Fe2InSi (P4/mmm)
functional: PBEsol+SOC
theoretical band gap: 0.00 eV

Ca3Pt3Tl2Pb (Amm2)
functional: r2SCAN
theoretical band gap: 0.00 eV

rock-salt RbCl (Fm-3m), on the r2SCAN+rVV10 structure
functional: HISS
theoretical band gap: 7.02 eV
experimental value: band gap 8.2 eV (rocksalt, 80 K, direct, Γ15(3/2)-Γ1 interband threshold, optical absorption)

ordered Ba0.5Sr0.5RuGe (P4mm)
functional: HSE06
theoretical band gap: 0.00 eV

CH7P7O4 (Pc), +2% biaxial strain in the (100) plane, other dimensions held
functional: HSE06+D3
theoretical band gap: 1.92 eV

Co4LiGaGe2 (P4/mmm), 1 + 1 superlattice
functional: PBEsol
theoretical band gap: 0.00 eV

SrRh2GeSi (I4mm)
functional: HSE06
theoretical band gap: 0.00 eV

KBa2Be2(BC4O12)(CO3)2 (I-42d)
functional: HSE06
theoretical band gap: 6.68 eV

Ca4PbTe5 (I4/mmm), +5.4% shear strain between [100] and [001]
functional: r2SCAN+SOC
theoretical band gap: 0.85 eV

YV2Al4 (I4/mmm), (101) slab, 4.1 Å film
functional: PBEsol+DMFT
theoretical band gap: 0.00 eV

Na3CdIn3Br8 (R-3m)
functional: HSE06
theoretical band gap: 2.88 eV

NaBa4SiS4 (I-4)
functional: r2SCAN
theoretical band gap: 1.55 eV

molybdenum diarsenide (MoAs2) (C2/m), (110) slab, 12.1 Å film
functional: HSE06
theoretical band gap: 0.00 eV
experimental value: bulk MoAs2 (C2/m): band gap 0 eV (a metal, no gap)

AuGa (P63/mmc), (11-20) slab, 3.8 Å film
functional: HSE06
theoretical band gap: 0.00 eV
experimental value: bulk AuGa (B31, Pnma): band gap 0 eV (a metal, no gap)

Ru3Pt3Ga (P63/m)
functional: r2SCAN
theoretical band gap: 0.00 eV

Mg10Si3O14(OH)4 (Pnn2)
functional: B3LYP
theoretical band gap: 7.38 eV

EuBi2O4Br (P4/mmm)
functional: HSE06
theoretical band gap: 2.23 eV

Na2Mg(SO4)2·16H2O (P-1)
functional: HSE06
theoretical band gap: 7.22 eV

rutile manganese(II) fluoride, on the r2SCAN+U structure
functional: G0W0@r2SCAN with spin-orbit coupling
theoretical band gap: 6.08 eV
experimental value: band gap 9.0 eV (rutile)

C15H12CoN6O3 (P-1)
functional: HSE06
theoretical band gap: 3.08 eV

PbLu2Br2 (R-3m)
functional: r2SCAN+rVV10
theoretical band gap: 0.11 eV

ScFeGa (Imma)
functional: r2SCAN
theoretical band gap: 0.00 eV

Cd2GeTe4 (I-4)
functional: HSE06
theoretical band gap: 1.29 eV

aluminum sulfide (Al2S3) (P3m1), on the lattice of Al2Se3
functional: HSE06+D3(BJ)
theoretical band gap: 3.07 eV
experimental value: unstrained Al2S3 (P61): band gap 4.1 eV